Computed values

1. (H3O)Al(H5O2)F5·2H2O (Pc): r²SCAN (remark: signs depend on the cell's orientation) NLO coefficient d33 -0.14 pm/V, NLO coefficient d11 -0.02 pm/V, NLO coefficient d32 -0.02 pm/V, NLO coefficient d12 -0.01 pm/V, NLO coefficient d13 0.00 pm/V, NLO coefficient d31 0.00 pm/V
2. AgBO$_{2}$ (I$\bar{4}$2d): r²SCAN (remark: signs depend on the cell's orientation) NLO coefficient d14 -1.05 pm/V
3. YVO$_{8}$Se$_{2}$ (Aem2): r²SCAN (remark: signs depend on the cell's orientation) NLO coefficient d32 -18.9 pm/V, NLO coefficient d31 -6.25 pm/V, NLO coefficient d33 0.42 pm/V
4. SnZnSr$_{2}$S$_{5}$ (Cmc2$_{1}$): r²SCAN (remark: signs depend on the cell's orientation) NLO coefficient d33 -13.5 pm/V, NLO coefficient d31 -9.96 pm/V, NLO coefficient d32 7.83 pm/V
5. CsIO$_{3}$ (Pmn2$_{1}$): r²SCAN (remark: signs depend on the cell's orientation) NLO coefficient d33 5.38 pm/V, NLO coefficient d31 5.29 pm/V, NLO coefficient d32 0.04 pm/V
6. ScSbSe$_{3}$ (R3m): r²SCAN (remark: signs depend on the cell's orientation) NLO coefficient d22 189 pm/V, NLO coefficient d33 -172 pm/V, NLO coefficient d31 72.1 pm/V
7. CuLa$_{3}$SiSe$_{7}$ (P6$_{3}$): r²SCAN (remark: signs depend on the cell's orientation) NLO coefficient d31 5.46 pm/V, NLO coefficient d33 -1.13 pm/V
8. CaH$_{4}$C$_{4}$O$_{6}$ (C222$_{1}$): r²SCAN (remark: signs depend on the cell's orientation) NLO coefficient d14 -0.68 pm/V
9. Hg2GeSiP4 (I-4): r²SCAN (remark: signs depend on the cell's orientation) NLO coefficient d14 186 pm/V, NLO coefficient d31 -19.7 pm/V
10. Ba$_{2}$As$_{6}$O$_{11}$ (P1): r²SCAN (remark: signs depend on the cell's orientation) NLO coefficient d14 -0.28 pm/V, NLO coefficient d16 0.26 pm/V, NLO coefficient d31 -0.23 pm/V, NLO coefficient d12 -0.11 pm/V
11. ScGeTaO$_{6}$ (P4$_{2}$nm): r²SCAN (remark: signs depend on the cell's orientation) NLO coefficient d33 -4.67 pm/V, NLO coefficient d31 -1.26 pm/V
12. ScAs$_{3}$O$_{9}$ (Cc): r²SCAN (remark: signs depend on the cell's orientation) NLO coefficient d32 -2.00 pm/V, NLO coefficient d11 -1.25 pm/V, NLO coefficient d33 0.77 pm/V, NLO coefficient d13 0.58 pm/V, NLO coefficient d31 0.53 pm/V, NLO coefficient d12 0.25 pm/V